Computed values

We ran HSE06+D3 on tetragonal C12A7 (I-4) (remark: the highest polar mode's) and found that its zone-center TO phonon frequency is 954 1/cm. When triclinic C5H6Cl2HgI2N2 (P-1) is calculated with r2SCAN+rVV10 shifted to the HSE06 gap, the RI at 589 nm (almost normal to the bc plane) is 1.79, the refractive index at 589 nm at 52° to the c axis is 2.01 and the refractive index at 589 nm for light polarized at 30° to b is 2.06. When monoclinic Cs3GaTe3 (C2/m) is calculated with r2SCAN+rVV10, the m_e* at 21° from [101] is 0.42 m0, the b-axis electron effective mass is 0.94 m0 and the m_e* at 14° from [10−1] is 5.8 m0. We ran GFN1-xTB (tight binding) on orthorhombic Sn3Si2Ge (Imm2) ((001) in-plane biaxial strain of -1%) and found that its lowest optical phonon frequency at Γ (imaginary shown as negative) is 22.09 1/cm. We ran HISS+SOC on rhombohedral BeZn3Se4 (R3m) and found that its volume per atom is 21.3 Å3/atom. When tetragonal Nb7Ge (I4/mmm) (+1.5% axial strain in the [110] direction) is calculated with r2SCAN, the a-axis lattice constant is 4.672 angstrom, the lattice constant c is 12.99 angstrom, the ρ is 8.471 g/cm^3, the mean NN distance is 2.840 angstrom, the shortest center-to-vertex distance in the Ge coordination polyhedron is 2.855 angstrom and the d_max from Ge to its first coordination shell is 2.855 angstrom. We ran r2SCAN on tetragonal Ta2FeCoRh2Zn2 (P-4m2) and found that its interband ε_2 at 0.5 eV is 32, its interband ε_2 at 0.75 eV is 34, its interband ε_2 at 1 eV is 24, its interband ε_2 at 1.25 eV is 23, its interband ε_2 at 1.5 eV is 21 and its interband ε_2 at 2 eV is 23. When VIr3 (100)/SrO (100) is calculated with r2SCAN+rVV10 (remark: this method failed a lab check: work of separation), the ideal work of separation (W_sep) is 1.82 J m⁻². We ran PET-OMat-S (machine-learned potential) on rhombohedral BaIrRh2In4 (R-3m) and found that its bulk modulus K is 64 GPa. We ran HSE06 on monoclinic LuTaS4 (C2/c) (+1.5% [001] uniaxial strain, lateral dimensions fixed) and found that its lowest optical phonon frequency at Γ (imaginary shown as negative) is 67.87 1/cm. We ran r2SCAN+SOC on holes in Ge2SeS (P21/m) (remark: The undoped crystal's own electrons and holes change the coefficient by 10 μV/K or more up to 10¹⁸ per cm³ at 900 K, and the second set's often at heavier doping and lower temperature too. Those values hang on the gap, and on giving electrons and holes the same relaxation time. r2SCAN usually makes a gap too narrow. HSE06 gives these bands a gap of 1.52 eV) and found that its maximum S²σ/τ at room temperature is 12 ×10¹⁰ W/(m K² s), its maximum S²σ/τ at 600 K is 31 ×10¹⁰ W/(m K² s) and its maximum S²σ/τ at 900 K is 49 ×10¹⁰ W/(m K² s). We ran r2SCAN+SOC on defect chalcopyrite CdIn2Te4 (I-4) and found that its intrinsic S at 600 K is -569 uV/K and its intrinsic S at 900 K is -338 uV/K. When monoclinic KCrV2O7 (P2/c) is calculated with r2SCAN+U, the V rms displacement from equilibrium along a, ⟨u_a²⟩^(1/2), at 298 K is 0.077 angstrom, the rms displacement u_rms of V along [010] at T = 298 K is 0.069 angstrom, the V c-axis RMS displacement at 298 K is 0.066 angstrom, the O rms displacement from equilibrium along a, ⟨u_a²⟩^(1/2), at 298 K is 0.095 angstrom, the rms displacement u_rms of O along [010] at T = 298 K is 0.084 angstrom and the O c-axis RMS displacement at 298 K is 0.086 angstrom. When monoclinic Rb2PuI4Cl2 (C2/m) is calculated with r2SCAN+U, the hull distance is 69 meV/atom and the ρ is 4.50 g/cm^3. When rhombohedral YScCr2O6 (R3) is calculated with r2SCAN+U, the hull distance is 63 meV/atom and the ρ is 5.07 g/cm^3. We ran r2SCAN+rVV10 and r2SCAN on La3PSe6 (Cmc21) (remark: signs depend on the cell's orientation) and found that its piezoelectric modulus d15 is -3.0 pC/N, its piezoelectric modulus d24 is 0.6 pC/N, its piezoelectric modulus d31 is -1.0 pC/N, its piezoelectric modulus d32 is -2.4 pC/N and its piezoelectric modulus d33 is 5.5 pC/N. When tetragonal La2Rh4Ge3As (P-4m2) is calculated with r2SCAN, the N_4p(E_F) of As in states/(eV·As atom) is 0.17. We ran r2SCAN on CaGe4O9 (C2) (at 600 K) and found that its median free path ℓ of the phonons that carry heat is 11 nm, its median heat-carrier speed is 3.1 km s⁻¹ and its median heat-carrier lifetime is 3.0 ps. When trigonal K3AgPu2O9 (P-3m1) is calculated with HSE06, the theoretical minimum direct band gap is 2.10 eV. When orthorhombic K2SiAs2 (Ibam) is calculated with HSE06+SOC, the Seebeck coefficient S_a of the undoped material at 900 K is -964 uV/K, the thermopower S (undoped, b direction, 900 K) is -401 uV/K and the thermoelectric power of the undoped crystal parallel to the c axis at 900 K is 34 uV/K. We ran r2SCAN on orthorhombic Ba2LaO3 (Immm) and found that its second-order elastic constant C44 is 39.3 GPa, its second-order elastic constant C55 is 50.6 GPa and its second-order elastic constant C66 is 41.4 GPa. When orthorhombic LiInTeS4 (Imma) is calculated with r2SCAN shifted to the HSE06 gap, the refractive index along the a axis at 589 nm is 3.53, the n_b(589 nm) is 3.93 and the refractive index for 589 nm light polarised parallel to the c-axis is 3.56. We ran r2SCAN+rVV10 with HSE06 band edges on 1L-MoS2/1L-WSe2 (remark: this method failed a lab check: barrier for holes) and found that its band offset VBM(WSe2) − VBM(MoS2) is 0.986 eV. We ran PBEsol on rhombohedral Sn4Se3Te (R-3m) and found that its lowest optical phonon frequency at Γ (imaginary shown as negative) is 32.32 1/cm.